{"compound": "NpYSrO6", "space_group": "P-31c", "method": "DFT-r2SCAN", "hull distance [meV per atom]": 96, "cohesive energy (E_coh) [eV atom⁻¹]": 6.21, "ρ_calc [g cm⁻³]": 5.81, "DFT+SOC formation energy [eV atom⁻¹]": -3.225}
{"compound": "AuKI3", "space_group": "P2_1/c", "method": "r²SCAN+rVV10", "hull distance [meV per atom]": 0.0, "cohesive energy (E_coh) [eV atom⁻¹]": 2.55, "ρ_calc [g cm⁻³]": 5.43, "DFT+SOC formation energy [eV atom⁻¹]": -0.712}